When Ni2Sc2O7 (Fd-3m, cubic) is calculated with r²SCAN+U, the vibrational frequency with the highest IR intensity is 672 cm^-1, the integrated molar absorption coefficient of the strongest IR band is 3819 km/mol, the sum of infrared (IR) band intensities is 8462 km/mol and the highest polar longitudinal optical phonon frequency is 725 cm^-1.
When Mg2CoV2O8 (Cmce, orthorhombic) is calculated with r²SCAN+U and HSE06, the vibrational frequency with the highest IR intensity is 811 cm^-1, the integrated molar absorption coefficient of the strongest IR band is 2415 km/mol, the sum of infrared (IR) band intensities is 10437 km/mol and the highest polar longitudinal optical phonon frequency is 958 cm^-1.
When CuCdF4 (I4/mcm, tetragonal) is calculated with r²SCAN and HSE06, the vibrational frequency with the highest IR intensity is 457 cm^-1, the integrated molar absorption coefficient of the strongest IR band is 326 km/mol, the sum of infrared (IR) band intensities is 1219 km/mol and the highest polar longitudinal optical phonon frequency is 557 cm^-1.
When MgTiNi2Bi2 (I-42d, tetragonal) is calculated with r2SCAN, the vibrational frequency with the highest IR intensity is 232 cm^-1, the integrated molar absorption coefficient of the strongest IR band is 625 km/mol, the sum of infrared (IR) band intensities is 1915 km/mol and the highest polar longitudinal optical phonon frequency is 258 cm^-1.
We ran r²SCAN+U and HSE06 on FeZrF6 (Immm, orthorhombic) and found that its vibrational frequency with the highest IR intensity is 497 cm^-1, its integrated molar absorption coefficient of the strongest IR band is 804 km/mol, its sum of infrared (IR) band intensities is 3065 km/mol and its highest polar longitudinal optical phonon frequency is 650 cm^-1.
When Ba2CoRuO6 (C2/m, monoclinic) is calculated with r²SCAN+U and HSE06, the vibrational frequency with the highest IR intensity is 497 cm^-1, the integrated molar absorption coefficient of the strongest IR band is 1937 km/mol, the sum of infrared (IR) band intensities is 10591 km/mol and the highest polar longitudinal optical phonon frequency is 715 cm^-1.
When Rb3Al2(PO4)3 (Cmc21) is calculated with r2SCAN, the vibrational frequency with the highest IR intensity is 939 cm^-1, the integrated molar absorption coefficient of the strongest IR band is 1945 km/mol, the sum of infrared (IR) band intensities is 11572 km/mol and the highest polar longitudinal optical phonon frequency is 1232 cm^-1.
When Sr3Ta4O12F2 (R-3m, rhombohedral) is calculated with r2SCAN, the vibrational frequency with the highest IR intensity is 310 cm^-1, the integrated molar absorption coefficient of the strongest IR band is 7565 km/mol, the sum of infrared (IR) band intensities is 32337 km/mol and the highest polar longitudinal optical phonon frequency is 755 cm^-1.